{"formula": "La2TmSi2", "sg": "P4/mbm, tetragonal", "xc": "r2SCAN+rVV10", "unit cell volume (Z = 2) [Å³]": 262.5, "volume per atom [Å³]": 26.25}
{"formula": "Zr2Nb3Te4", "sg": "Cm", "xc": "r²SCAN", "unit cell volume [Å³]": 423.7, "number of atoms in the cell": 18}
{"formula": "LaCu2Ni3", "sg": "P6/mmm", "xc": "SG4", "unit cell volume [Å³]": 85.23, "number of formula units Z": 1}
{"formula": "CsOsF6", "sg": "R-3", "xc": "HSE", "remark": "doubtful: two programs disagree under PBEsol", "unit cell volume (hexagonal axes, 24 atoms) [Å³]": 472.4}
{"formula": "IrNi3Si2", "sg": "P-3m1, trigonal", "xc": "GGA-PBE", "unit cell volume (6 atoms) [Å³]": 70.03}
{"formula": "HfTiSi4", "sg": "F222, orthorhombic", "xc": "GGA-PBE", "unit cell volume (24 atoms) [Å³]": 365.0}
{"formula": "CsCl-type AuLi", "sg": "Pm-3m, cubic", "xc": "r²SCAN", "unit cell volume (Z = 1) [Å³]": 29.74}
{"formula": "HgAlPSe", "sg": "R3m", "xc": "GGA-PBEsol", "unit cell volume (hexagonal axes) [Å³]": 286.7, "number of atoms in the cell": 12, "volume per atom [Å³]": 23.89}
{"formula": "Ag2HgI4", "sg": "P-42m, tetragonal", "xc": "r2SCAN+rVV10", "unit cell volume (Z = 1) [Å³]": 256.5}
{"formula": "NdFe3Co4O12", "sg": "P1, triclinic", "xc": "PBE+U", "unit cell volume (Z = 1) [Å³]": 212.0}
{"formula": "Al2InGaO6", "sg": "R3, rhombohedral", "xc": "SevenNet-l3i5 (machine-learned potential)", "unit cell volume (hexagonal axes) [Å³]": 300.3, "number of formula units Z": 3, "volume per atom [Å³]": 10.01}
{"formula": "U3VSb5", "sg": "P6_3/mcm, hexagonal", "xc": "GGA-PBE", "unit cell volume (Z = 2) [Å³]": 439.2, "volume per atom [Å³]": 24.40}